r²SCAN with HSE06 band edges gives a H interstitial defect (H_i) in Lu2WO6 in P2/c an unpaired-electron count n_unp at a net charge of +1 of 0.00, an unpaired-electron count n_unp at a net charge of 0 of 1 and an unpaired-electron count n_unp at a net charge of -1 of 0.00.
r²SCAN with HSE06 band edges predicts that Zn on the S site (Zn_S) in Mg2ZnS3 in Cc (site 4a at 0.38 0.08 0.13) (remark: further charges may be stable) has an unpaired-electron count n_unp at a net charge of +4 of 0.00, an unpaired-electron count n_unp at a net charge of +2 of 0.00, an unpaired-electron count n_unp at a net charge of +1 of 1, an unpaired-electron count n_unp at a net charge of 0 of 0.00 and an unpaired-electron count n_unp at a net charge of -1 of 1.
r²SCAN with HSE06 band edges gives Zr on the Sr site (Zr_Sr) in Sr2Zr3O8 in C2/m (remark: further charges may be stable) an unpaired-electron count n_unp at a net charge of +2 of 0.00 and an unpaired-electron count n_unp at a net charge of +1 of 1.
r²SCAN with HSE06 band edges predicts that Li substituting for Mg (Li_Mg) in MgGaF5 in C2221 (remark: further charges may be stable) has an unpaired-electron count n_unp at a net charge of 0 of 1 and an unpaired-electron count n_unp at a net charge of -1 of 0.00.
r²SCAN with HSE06 band edges gives Hf on the Na site (Hf_Na) in Na5Hf2F13 in C2/m (site 2a at 0 0 0) an unpaired-electron count n_unp at a net charge of +3 of 0.00, an unpaired-electron count n_unp at a net charge of +2 of 1, an unpaired-electron count n_unp at a net charge of +1 of 0.00, an unpaired-electron count n_unp at a net charge of 0 of 1, an unpaired-electron count n_unp at a net charge of -1 of 0.00 and an unpaired-electron count n_unp at a net charge of -2 of 1.
r²SCAN+rVV10 with HSE06 band edges predicts that a vacant K site (Va_K) in C2H4K2N2O5 in P21/c (site 4e at 0.19 0.74 0.22) (remark: further charges may be stable) has an unpaired-electron count n_unp at a net charge of 0 of 1 and an unpaired-electron count n_unp at a net charge of -1 of 0.00.
r²SCAN with HSE06 band edges gives a H interstitial defect (H_i) in K3VO3S in P21/m an unpaired-electron count n_unp at a net charge of +1 of 0.00, an unpaired-electron count n_unp at a net charge of 0 of 1 and an unpaired-electron count n_unp at a net charge of -1 of 0.00.
r²SCAN with HSE06 band edges gives N on the Si site (N_Si) in Ho2Si4CN6 in P21/c (site 4e at 0.5 0.52 0.25) (remark: further charges may be stable) an unpaired-electron count n_unp at a net charge of +1 of 0.00, an unpaired-electron count n_unp at a net charge of 0 of 1 and an unpaired-electron count n_unp at a net charge of -1 of 0.00.
r²SCAN with HSE06 band edges predicts that W on Sb's site in K3Cd2SbO6 in C2/m (remark: further charges may be stable) has an unpaired-electron count n_unp at a net charge of +1 of 0.00 and an unpaired-electron count n_unp at a net charge of 0 of 1.
r²SCAN+rVV10 with HSE06 band edges predicts that a vacant Te site (Va_Te) in ordered MgTe0.5Se0.5 in I-42d (remark: further charges may be stable) has an unpaired-electron count n_unp at a net charge of +2 of 0.00, an unpaired-electron count n_unp at a net charge of 0 of 0.00 and an unpaired-electron count n_unp at a net charge of -1 of 1.
r²SCAN with HSE06 band edges predicts that Si substituting for Al (Si_Al) in AlN in Fm-3m has an unpaired-electron count n_unp at a net charge of +1 of 0.00, an unpaired-electron count n_unp at a net charge of 0 of 1 and an unpaired-electron count n_unp at a net charge of -1 of 0.00.
r²SCAN with HSE06 band edges gives Eu on Ag's site in alpha-AgSbS2 in C2/c (site 4e at 0 0.49 0.25) (remark: further charges may be stable) an unpaired-electron count n_unp at a net charge of +1 of 7 and an unpaired-electron count n_unp at a net charge of 0 of 8.